* LuNi$_4$As$_2$ (P4$_2$/mnm): DFT-r2SCAN energy above hull 0.0 meV/atom, cohesive energy 4.72 eV/atom, states at Fermi level 0.64 per eV per atom, unenhanced Sommerfeld coefficient 10.50 mJ/(mol K²), density 9.81 g/cm³